Computed values

Compound	Symmetry	Method	Reflectance dip wavelength [nm]	Reflectance at the local minimum of the reflection spectrum [%]
CaY2Sc	P4/mmm	r²SCAN	420	40
ZnInSb2	I-42d	r2SCAN+rVV10	650	14
HoRhGe	Pnma	r²SCAN	650	42
YPd2AgGa2	P-3m1	r²SCAN	440	34
CePd2Al3	P6/mmm	r²SCAN	480	36
Ca3Y2ScTe6	C2/m	r2SCAN+rVV10	650	11
CaMnFeP2	I-4m2	r²SCAN	720	42
Ba2Pd3PtAs4	P-4m2	r²SCAN	480	25
La4Pd12Au	Im-3m	r²SCAN	690	42
Sc6Ru5Rh	Immm	r²SCAN	670	32
Hf3Ni12Sn	P4/mmm	r²SCAN	450	54
Sr2IrInC	P4/mmm	r²SCAN	410	37
SrCuAgGe2	I-4m2	r²SCAN	640	33
Zr3PtAu2Al3	P-62m	r²SCAN	700	49
NiGe4	I4/mmm	r²SCAN	420	62
Y4Sn3	I-43d	r²SCAN	480	39
TiCo6Si6	P6/mmm	r²SCAN	490	40
MnCuZn2	Fm-3m	r²SCAN	480	25
YPdGa	P-62m	r²SCAN	410	42
CeAuCd	P-62m	r²SCAN	520	50
Ca4MgIn5	P4/mmm	r²SCAN	510	53
Ca2N	Fd-3m	r²SCAN	420	16
Ca3Pd4Al4	I-43m	r²SCAN	410	44
B2 CaTl	-	r²SCAN	460	43